Calculated properties

BaH2SiP4O14 in P-1, No. 2, 600 K; r2SCAN meta-GGA; lattice thermal conductivity along the b axis within a single 100 nm grain 1.8 W m-1 K-1; phonon thermal conductivity in the c direction inside one 100 nm grain 0.99 W m-1 K-1
Gd2Si2O7 (gadolinium disilicate) in P21/c, No. 14, 600 K; r2SCAN meta-GGA; a-axis lattice thermal conductivity of a single 100 nm grain 1.5 W m-1 K-1; lattice thermal conductivity along the b axis within a single 100 nm grain 1.7 W m-1 K-1; phonon thermal conductivity in the c direction inside one 100 nm grain 1.7 W m-1 K-1
ZnPtF6 in P-31c, No. 163, 300 K; r2SCAN meta-GGA; a-axis lattice thermal conductivity of a single 100 nm grain 3.3 W m-1 K-1; lattice thermal conductivity along the b axis within a single 100 nm grain 3.3 W m-1 K-1; phonon thermal conductivity in the c direction inside one 100 nm grain 5.3 W m-1 K-1
MgPSe2S in C2/m, at 600 K; r2SCAN+rVV10; a-axis lattice thermal conductivity of a single 100 nm grain 2.7 W m-1 K-1; lattice thermal conductivity along the b axis within a single 100 nm grain 2.5 W m-1 K-1; phonon thermal conductivity in the c direction inside one 100 nm grain 0.64 W m-1 K-1
K3Tm(PO4)2 in P21/m, No. 11, 300 K; r2SCAN meta-GGA; a-axis lattice thermal conductivity of a single 100 nm grain 0.86 W m-1 K-1; lattice thermal conductivity along the b axis within a single 100 nm grain 1.4 W m-1 K-1; phonon thermal conductivity in the c direction inside one 100 nm grain 1.3 W m-1 K-1
cobaltite (cobalt arsenide sulfide), 300 K; r2SCAN meta-GGA; a-axis lattice thermal conductivity of a single 100 nm grain 16 W m-1 K-1; lattice thermal conductivity along the b axis within a single 100 nm grain 14 W m-1 K-1; phonon thermal conductivity in the c direction inside one 100 nm grain 18 W m-1 K-1
ZnSeO3 (zinc selenite) in Pbca, No. 61, 600 K; r2SCAN meta-GGA; a-axis lattice thermal conductivity of a single 100 nm grain 1.6 W m-1 K-1; lattice thermal conductivity along the b axis within a single 100 nm grain 1.5 W m-1 K-1; phonon thermal conductivity in the c direction inside one 100 nm grain 0.84 W m-1 K-1
Sr2ScGaS5 in Cmc21, No. 36, 600 K; r2SCAN meta-GGA; a-axis lattice thermal conductivity of a single 100 nm grain 2.0 W m-1 K-1; lattice thermal conductivity along the b axis within a single 100 nm grain 0.65 W m-1 K-1; phonon thermal conductivity in the c direction inside one 100 nm grain 0.77 W m-1 K-1
CrAsTe in Pca21, No. 29, 600 K; r2SCAN meta-GGA; a-axis lattice thermal conductivity of a single 100 nm grain 4.2 W m-1 K-1; lattice thermal conductivity along the b axis within a single 100 nm grain 3.9 W m-1 K-1; phonon thermal conductivity in the c direction inside one 100 nm grain 4.4 W m-1 K-1
PtS2 in P63mc, at 600 K; r2SCAN+rVV10; a-axis lattice thermal conductivity of a single 100 nm grain 29 W m-1 K-1; lattice thermal conductivity along the b axis within a single 100 nm grain 29 W m-1 K-1; phonon thermal conductivity in the c direction inside one 100 nm grain 0.80 W m-1 K-1
dolomite (calcium magnesium dicarbonate), 600 K; r2SCAN meta-GGA; a-axis lattice thermal conductivity of a single 100 nm grain 3.3 W m-1 K-1; lattice thermal conductivity along the b axis within a single 100 nm grain 3.3 W m-1 K-1; phonon thermal conductivity in the c direction inside one 100 nm grain 2.6 W m-1 K-1
alpha-magnesium pyrovanadate, 600 K; r2SCAN meta-GGA; a-axis lattice thermal conductivity of a single 100 nm grain 2.9 W m-1 K-1; lattice thermal conductivity along the b axis within a single 100 nm grain 3.1 W m-1 K-1; phonon thermal conductivity in the c direction inside one 100 nm grain 2.7 W m-1 K-1
NaSmSe2 in R-3m, at 300 K; r2SCAN+rVV10; a-axis lattice thermal conductivity of a single 100 nm grain 3.7 W m-1 K-1; lattice thermal conductivity along the b axis within a single 100 nm grain 3.7 W m-1 K-1; phonon thermal conductivity in the c direction inside one 100 nm grain 1.2 W m-1 K-1
CrSiAsO in Pmc21, at 600 K; r2SCAN meta-GGA; a-axis lattice thermal conductivity of a single 100 nm grain 1.3 W m-1 K-1; lattice thermal conductivity along the b axis within a single 100 nm grain 1.0 W m-1 K-1; phonon thermal conductivity in the c direction inside one 100 nm grain 1.2 W m-1 K-1
HgInPSe in R3m, No. 160, 300 K; r2SCAN+rVV10; a-axis lattice thermal conductivity of a single 100 nm grain 1.8 W m-1 K-1; lattice thermal conductivity along the b axis within a single 100 nm grain 1.8 W m-1 K-1; phonon thermal conductivity in the c direction inside one 100 nm grain 0.85 W m-1 K-1
MgAl2TeO6 in C2/c, No. 15, 600 K; r2SCAN meta-GGA; a-axis lattice thermal conductivity of a single 100 nm grain 3.3 W m-1 K-1; lattice thermal conductivity along the b axis within a single 100 nm grain 2.8 W m-1 K-1; phonon thermal conductivity in the c direction inside one 100 nm grain 4.7 W m-1 K-1
farringtonite-type cobalt orthophosphate, 600 K; r2SCAN+U; a-axis lattice thermal conductivity of a single 100 nm grain 2.2 W m-1 K-1; lattice thermal conductivity along the b axis within a single 100 nm grain 1.5 W m-1 K-1; phonon thermal conductivity in the c direction inside one 100 nm grain 2.0 W m-1 K-1
FeIn2Se4 (iron diindium tetraselenide) in I-42m, No. 121, 300 K; r2SCAN+rVV10; a-axis lattice thermal conductivity of a single 100 nm grain 3.1 W m-1 K-1; lattice thermal conductivity along the b axis within a single 100 nm grain 3.1 W m-1 K-1; phonon thermal conductivity in the c direction inside one 100 nm grain 2.8 W m-1 K-1
Cu2Sc2Ge4O13 in P21/m, No. 11, 600 K; r2SCAN meta-GGA; a-axis lattice thermal conductivity of a single 100 nm grain 1.5 W m-1 K-1; lattice thermal conductivity along the b axis within a single 100 nm grain 1.6 W m-1 K-1; phonon thermal conductivity in the c direction inside one 100 nm grain 2.3 W m-1 K-1
Sr2FeO3Cl in P4/nmm, at 600 K; r2SCAN+U; a-axis lattice thermal conductivity of a single 100 nm grain 2.3 W m-1 K-1; lattice thermal conductivity along the b axis within a single 100 nm grain 2.3 W m-1 K-1; phonon thermal conductivity in the c direction inside one 100 nm grain 0.80 W m-1 K-1
LaMgB3O7 in Cmme, at 600 K; r2SCAN meta-GGA; a-axis lattice thermal conductivity of a single 100 nm grain 5.2 W m-1 K-1; lattice thermal conductivity along the b axis within a single 100 nm grain 5.7 W m-1 K-1; phonon thermal conductivity in the c direction inside one 100 nm grain 3.5 W m-1 K-1
BaSrHfZrO6 in P21, at 300 K; r2SCAN meta-GGA; a-axis lattice thermal conductivity of a single 100 nm grain 2.0 W m-1 K-1; lattice thermal conductivity along the b axis within a single 100 nm grain 2.1 W m-1 K-1; phonon thermal conductivity in the c direction inside one 100 nm grain 1.5 W m-1 K-1
CuMn2(PO4)2 in P-1, No. 2, 300 K; r2SCAN+U; a-axis lattice thermal conductivity of a single 100 nm grain 5.1 W m-1 K-1; lattice thermal conductivity along the b axis within a single 100 nm grain 4.6 W m-1 K-1; phonon thermal conductivity in the c direction inside one 100 nm grain 4.5 W m-1 K-1
Rb2NaVOF5 in I4mm, No. 107, 300 K; r2SCAN+U; a-axis lattice thermal conductivity of a single 100 nm grain 1.6 W m-1 K-1; lattice thermal conductivity along the b axis within a single 100 nm grain 1.6 W m-1 K-1; phonon thermal conductivity in the c direction inside one 100 nm grain 1.5 W m-1 K-1
InGeTe3 in R-3, at 300 K; r2SCAN+rVV10; a-axis lattice thermal conductivity of a single 100 nm grain 1.6 W m-1 K-1; lattice thermal conductivity along the b axis within a single 100 nm grain 1.6 W m-1 K-1; phonon thermal conductivity in the c direction inside one 100 nm grain 0.39 W m-1 K-1
BiInTe in Pnma, No. 62, 300 K; r2SCAN+rVV10; a-axis lattice thermal conductivity of a single 100 nm grain 1.1 W m-1 K-1; lattice thermal conductivity along the b axis within a single 100 nm grain 2.6 W m-1 K-1; phonon thermal conductivity in the c direction inside one 100 nm grain 0.73 W m-1 K-1
BiTeI (bismuth tellurium iodide) in P3m1, No. 156, 300 K; r2SCAN+rVV10; a-axis lattice thermal conductivity of a single 100 nm grain 2.2 W m-1 K-1; lattice thermal conductivity along the b axis within a single 100 nm grain 2.2 W m-1 K-1; phonon thermal conductivity in the c direction inside one 100 nm grain 0.47 W m-1 K-1
LuYO2(O2) in Cm, No. 8, 600 K; r2SCAN meta-GGA; a-axis lattice thermal conductivity of a single 100 nm grain 6.2 W m-1 K-1; lattice thermal conductivity along the b axis within a single 100 nm grain 5.6 W m-1 K-1; phonon thermal conductivity in the c direction inside one 100 nm grain 3.8 W m-1 K-1
DyWO4Cl in C2/m, No. 12, 300 K; r2SCAN meta-GGA; a-axis lattice thermal conductivity of a single 100 nm grain 1.4 W m-1 K-1; lattice thermal conductivity along the b axis within a single 100 nm grain 1.4 W m-1 K-1; phonon thermal conductivity in the c direction inside one 100 nm grain 1.7 W m-1 K-1
Sr2Cu2ZrSe5 in C2/m, No. 12, 300 K; r2SCAN meta-GGA; a-axis lattice thermal conductivity of a single 100 nm grain 0.68 W m-1 K-1; lattice thermal conductivity along the b axis within a single 100 nm grain 1.7 W m-1 K-1; phonon thermal conductivity in the c direction inside one 100 nm grain 0.54 W m-1 K-1
γ-manganese(III) oxide hydroxide in P21/c, No. 14, 300 K; r2SCAN+U; a-axis lattice thermal conductivity of a single 100 nm grain 12 W m-1 K-1; lattice thermal conductivity along the b axis within a single 100 nm grain 5.7 W m-1 K-1; phonon thermal conductivity in the c direction inside one 100 nm grain 12 W m-1 K-1
ZnNiF4 in P-1, No. 2, 300 K; r2SCAN+U; a-axis lattice thermal conductivity of a single 100 nm grain 1.8 W m-1 K-1; lattice thermal conductivity along the b axis within a single 100 nm grain 1.6 W m-1 K-1; phonon thermal conductivity in the c direction inside one 100 nm grain 2.3 W m-1 K-1